Calculated properties

| compound | space group | case | theory | remark | result |
|---|---|---|---|---|---|
| TiVSiGe | Cmm2 | - | PET-OMAD-S (machine-learned potential) | - | lowest Γ-point phonon frequency excluding acoustic modes (imaginary reported as negative) -34.84 cm^-1 |
| Cs3Rh2Cl9 | R3m | - | GGA-PBE | - | enthalpy of formation -1.3 eV/atom |
| Li2V5F12 | P312 | - | GGA-PBE | - | enthalpy of formation -2.5 eV/atom |
| Ba2Ni9B6 | R-3m | - | GGA-PBE | - | computed band gap E_g 0.0 eV |
| Ba2N | R-3m | - | SevenNet-l3i5 (machine-learned potential) | - | lowest Γ-point phonon frequency excluding acoustic modes (imaginary reported as negative) 54.43 cm^-1 |
| KTaB2O6 | Cm | - | r²SCAN | - | mass density 4.07 g cm⁻³; decomposition energy (negative if stable) 15 meV/atom; cohesive energy 6.59 eV/atom |
| TiSiO4 | I-4 | +1% biaxial strain in the (110) plane | PET-OMat-S (machine-learned potential) | - | energy relative to the unstrained structure 1.115 meV/atom; mean biaxial stress (tension positive) 0.854 GPa |
| B-type CoSi2 contact to 3 × 10²⁰ cm⁻³ doped Si with 1/3 monolayer of B in atomic plane 0 | - | - | GGA-PBEsol | - | ideal work of separation 3.22 J/m²; energy depth of E_F within the slab's own electronic bands 0.00 eV |
| Ba3AcAs3 | R3c | - | r²SCAN+rVV10 | - | net spin moment 0.0 Bohr magnetons per atom |
| cubic CaAuBi | - | - | r²SCAN+rVV10 | - | bulk modulus B_0 61 GPa |
| Cs2MgPt2Se4 | Fmmm | - | HSEsol | - | computed band gap E_g 1.8 eV |
| AgYF2I2 | R3m | - | r²SCAN+rVV10+SOC | doubtful: it includes the strain energy of another functional's geometry | enthalpy of formation -2.3 eV/atom |
| Sm2CoAlO6 | R-3 | - | r²SCAN+U | - | atomic volume 10 Å3/atom |
| LaScSe3 | Cmcm | - | rev-vdW-DF2 | - | mass density 5.62 g cm⁻³ |
| Bi4O5Te | C2/m | - | r²SCAN+rVV10 | - | mass density 9.03 g cm⁻³; decomposition energy (negative if stable) 40 meV/atom; cohesive energy 3.84 eV/atom |
| CsPt2AuSe4 | Cmmm | - | r²SCAN+rVV10 | - | mass density 6.96 g cm⁻³; decomposition energy (negative if stable) 145 meV/atom; cohesive energy 3.92 eV/atom |